DFT results

Formula	Space group	Case	Theory	Remark	Result
K2Mg3SiP4	C222	-	HSE06	-	calculated Eg (direct) 2.45 eV; calculated fundamental gap including spin–orbit effects 1.96 eV
intermetallic La2RhIrAl4	Amm2	-	r²SCAN	-	shear modulus of elasticity 36.0 GPa; E-modulus 94.4 GPa; lateral contraction ratio ν 0.31; theoretical density 6.79 g/cm³; bulk modulus under hydrostatic loading 77.5 GPa; Ranganathan–Ostoja-Starzewski anisotropy index 1.5
intermetallic LaCrRh6	P4/mmm	-	r²SCAN	-	bulk modulus 185 GPa
barium palladium sulfide (BaPd2S4)	P21/m	-	r²SCAN	-	ratio of bulk to shear moduli (K/G) 2.46; longitudinal acoustic velocity 3.99 km s⁻¹; transverse speed of sound 2.05 km s⁻¹; average sound speed v_avg 2.30 km s⁻¹; Debye temp. 242 K; minimum lattice thermal conductivity 0.57 W m-1 K-1
Cu2CdSnSe3S	Cm	-	r2SCAN + SOC	The undoped crystal's own electrons and holes change the coefficient by 10 μV/K or more up to 10¹⁹ per cm³ at 300 K, up to 10²⁰ at 600 K and up to 10²⁰ at 900 K, and the second set's often at heavier doping and lower temperature too. Those values, of which some even have their sign reversed, hang on the gap, and on giving electrons and holes the same relaxation time. r2SCAN usually makes a gap too narrow. HSE06 gives these bands a gap of 0.71 eV	Seebeck coefficient S of the undoped material at room temperature along the principal axis of lowest conductivity -110 μV K⁻¹; Seebeck coefficient S of the undoped material at 600 K along the principal axis of lowest conductivity -70 μV K⁻¹; Seebeck coefficient S of the undoped material at 900 K along the principal axis of lowest conductivity -53 μV K⁻¹
intermetallic Fe2Rh5Ir5	P-1	-	r²SCAN	-	mean atomic volume 13.7 Å³/atom
intermetallic CsRbPt	P63/mmc	(11-22) surface plane	r2SCAN+rVV10	perhaps lowered by a distortion	surface energy 0.34 J/m2
NiCuBe2	Fm-3m	-	r2SCAN+rVV10	-	shear modulus of elasticity 86 GPa; E-modulus 221 GPa
VBSe3	R-3	-	r2SCAN+rVV10	-	magnitude of e²qQ/h at the B site 1.19 MHz; highest nuclear quadrupole resonance frequency of boron 0.593 MHz; main component Vzz of the EFG tensor at Se 8.88 ×10²¹ V/m²; EFG asymmetry parameter η at the Se site 0.69
indium gallium aluminum arsenide (InGa2AlAs4)	I-42m	-	BEEF-vdW	-	lowest zone-center optical phonon frequency (negative if imaginary) 66.49 1/cm
barium indium phosphide (Ba3InP3)	Cmce	-	r2SCAN+rVV10	-	electron DOS mass mde 0.65 m_0; Nc at room temperature 1.3e+19 cm^-3; gap to the next-higher conduction band 0.43 eV; hole effective mass mh* 1.1 m_0; hole DOS effective mass 2.4 m_0; effective DOS Nv (T = 300 K) 9.2e+19 cm^-3
melt-quenched amorphous silicon-hydrogen (64 at.% Si and 36 at.% H, mass density 2.053 g cm⁻³)	-	-	r²SCAN	a learned potential made the glass	low-frequency dielectric constant 11.007
scandium nickel gallium germanide (Sc2Ni4GaGe3)	P-4m2	-	r²SCAN	-	Ni–Ge nearest-neighbor distance 2.25 Å; Ni–Ga nearest-neighbor distance 2.36 Å; Sc–Ni nearest-neighbor distance 2.94 Å
strontium lanthanum gallium oxide (Sr2LaGaO5)	Fmmm	Li(Sr), at (x, y, z) = (0.17, 0, 0), Wyckoff 8g	r2SCAN with HSE06 band edges	-	zero-phonon line for electron capture in charge state 0 4.12 eV; dFC (electron capture, initial charge state 0) 1.14 eV; mean phonon energy Eph for capture of an electron by the 0 charge state 41 meV; Huang–Rhys factor (lower bound) for electron capture in the 0 charge state 27.9; classical barrier for electron capture by multiphonon emission at a center of charge 0 1.94 eV; Eem (radiative e⁻ capture, initial charge 0) 2.98 eV
TlPb2LaSe4	P2/m	-	r2SCAN+rVV10 shifted to the HSE06 gap	-	calculated blueshift of the absorption onset from the bandgap 0.32 eV; direct absorption onset at α = 10 μm⁻¹ 2.28 eV; α_direct at λ = 589 nm 6.4 per μm; ideal solar cell efficiency for a 0.5 μm thick absorber with direct absorption only 25.5 %
potassium calcium neptunium oxide (K2Ca2NpO6)	C2/m	-	r2SCAN+U	-	energy above the ground-state hull 22 meV per atom; theoretical density 4.31 g/cm³
zirconium scandium gallium carbide (Zr6ScGa2C3)	C2/m	-	r²SCAN	-	theoretical density 6.096 g/cm³; average nearest-neighbor distance 2.449 Å; cell parameter a 5.752 Å; b-axis lattice constant 9.909 Å; c lattice constant 7.566 Å; cell angle beta (conventional cell) 104.1 degrees
K2PtH6	Fm-3m	-	r2SCAN shifted to the HSE06 gap	-	long-wavelength index of refraction 1.73; electronic contribution to the dielectric constant 3.00; refractive index n (λ = 589 nm) 1.77; Abbe number 27; direct absorption onset at α = 1 μm⁻¹ 5.17 eV; calculated blueshift of the absorption onset from the bandgap 0.13 eV
Ta2FeB2	Immm	-	r²SCAN	-	Curie temp. 485 K; mean-field critical temperature 617 K; Weiss temperature 617 K; bandwidth of the spin-wave dispersion 250 meV; spin stiffness D 307 meV Å²; A_exch 4.5 pJ/m
RbSc(SeO3)2	P63mc	p-type conduction	r2SCAN + SOC	-	thermopower S with 1e+18 carriers/cm³ at 900 K 789 μV K⁻¹; thermopower S with 1e+19 carriers/cm³ at 900 K 591 μV K⁻¹; thermopower S with 1e+20 carriers/cm³ at 900 K 392 μV K⁻¹; thermopower S with 1e+21 carriers/cm³ at 900 K 197 μV K⁻¹
Cd3Zn3Se2Te4	Cm	-	MACE-MPA-0 (machine-learned potential)	-	bulk modulus 41 GPa
intermetallic Y2PdGa	P21/m	-	r²SCAN	-	Y 4d electron count per atom (filled states) 1.9; DOS-weighted average of E − EF over occupied Y 4d states -1.88 eV; Pd 4d electron count per atom (filled states) 9.2; DOS-weighted average of E − EF over occupied Pd 4d states -3.40 eV; Ga 4s electron count per atom (filled states) 1.2; DOS-weighted average of E − EF over occupied Ga 4s states -6.22 eV
intermetallic HfTa4Mo5	P4/mmm	-	r²SCAN	-	product of resistivity and electron mean free path along the least favourable axis 10.6 ×10⁻¹⁶ Ω m²
MoSi2(001) [I4/mmm] deposited on InGaO3(10-12) [P63/mmc]	-	-	r2SCAN+rVV10	this method failed a lab check: work of separation	W_sep 2.29 J/m2
AgIn(HPO4)2	P21/c	-	r²SCAN	-	C11 138 GPa; C12 37.3 GPa; C13 54.6 GPa; C22 99.3 GPa; C23 44.7 GPa; C33 175 GPa
C12H10N4O2	P21/c	-	r2SCAN+rVV10	-	C44 6.8 GPa; C55 3.0 GPa; C66 14.0 GPa; C15 -0.2 GPa; C25 -1.0 GPa; C35 0.1 GPa
Sr2Ag4SbAs3	P-4m2	-	r²SCAN	-	C11 88.1 GPa; C12 51.7 GPa; C13 50.4 GPa; C33 99.1 GPa; C66 21.3 GPa
SrCoNi4	P-6m2	-	r²SCAN	-	theoretical density 7.360 g/cm³; average nearest-neighbor distance 2.503 Å; cell parameter a 5.088 Å; c lattice constant 3.837 Å; Co-site bond length averaged over the 6 nearest neighbours 2.416 Å
barium platinum sulfide (BaPt2S3)	P41212	-	HSE06	-	calculated Eg (direct) 2.38 eV; calculated fundamental gap including spin–orbit effects 2.30 eV; calculated min. direct gap (incl. SOC) 2.38 eV
titanium zirconium vanadium silicide (TiZrV2Si2)	I4mm	-	HSE06	-	mean atomic volume 15.2 Å³/atom
neodymium ruthenium silicide (NdRuSi)	P4/nmm	-	r²SCAN	-	Ru–Si nearest-neighbor distance 2.42 Å; Nd–Ru nearest-neighbor distance 3.06 Å
ScTiSbO6	P-31c	F on O's site, in the growth that favours it most	r2SCAN with HSE06 band edges	-	charge-state +1 formation energy (EF at the VB maximum) -2.35 eV; charge-state 0 formation energy (EF at the VB maximum) 1.27 eV; charge-state -1 formation energy (EF at the VB maximum) 5.08 eV